Computed values

Within LAK, VWS3Se (P3m1) (remark: another spin order may be lower) is found to have a total magnetic moment of 0.96 μB per formula unit.
rhombohedral VRu5ZrN7 (R3m) was studied in r²SCAN+rVV10 (remark: another spin order may be lower), where its total magnetic moment equals 2.91 μB per formula unit.
tetragonal PbCaRu2O6 (I-42m) was studied in DFT-PBEsol (remark: another spin order may be lower), where its total magnetic moment equals 2.84 μB per formula unit.
Within r²SCAN+rVV10, CoTiTe (F-43m) is found to have a total magnetic moment of 0.58 μB per formula unit.
Within r²SCAN+U, tetragonal NaNdVO4 (P-421m) (remark: 4f moments left out) is found to have a total magnetic moment of 0.00 μB per formula unit.
Within r²SCAN+rVV10, tetragonal RbSiF5 (P4/mmm) is found to have a total magnetic moment of 0.00 μB per formula unit.
Within DFT-r2SCAN, orthorhombic SrTi2O5 (Pmmn) is found to have a total magnetic moment of 0.00 μB per formula unit.
tetragonal MnNi9Ga2 (P4/mmm) was studied in DFT-r2SCAN, where its total magnetic moment equals 7.3 μB per formula unit.
Ca5Ti3F16 (F222) was studied in DFT-r2SCAN (remark: the magnetic order is undecided), where its total magnetic moment equals 6.0 μB per formula unit.
tetragonal YMnSi (P4/nmm) was studied in DFT-PBE (remark: other calculations of this phase find no net moment), where its total magnetic moment equals 1.84 μB per formula unit.
tetragonal AcRu2B2 (I4/mmm) was studied in DFT-r2SCAN, where its total magnetic moment equals 0.00 μB per formula unit.
monoclinic V3Sb2O8 (P21/c) was studied in PBE+U (remark: another spin order may be lower), where its total magnetic moment equals 5.00 μB per formula unit.